At the PBE level, CuAgAsS3 [Cc, no. 9] shows a unit cell volume (24 atoms) of 498.8 Å³. At the PET-OMAD-S (machine-learned potential) level, WNbAsP3 [Cm, no. 8] shows a unit cell volume (Z = 2) of 186.7 Å³. According to r2SCAN, GaAg8 [I4/mmm, no. 139] has a unit cell volume of 308.1 Å³ and a number of formula units Z of 2. At the PBEsol level, La2Se3 [R-3c, no. 167] shows a unit cell volume (hexagonal axes, 30 atoms) of 969.5 Å³. According to GFN1-xTB (tight binding), AlIn3NP3 [Cm, no. 8] has a unit cell volume of 358.1 Å³ and a number of formula units Z of 2. At the r2SCAN+U level, OsFe2Sr3O9 [P-3m1, no. 164] shows a unit cell volume of 183.3 Å³ and a number of formula units Z of 1. At the rMS-RPBEl level, Nb5Ta2 [I4/mmm, no. 139] shows a unit cell volume (Z = 2) of 249.8 Å³ and a volume per atom of 17.85 Å³. At the LDA level, CaS2 [C2/c] shows a unit cell volume of 247.7 Å³ and a number of formula units Z of 4.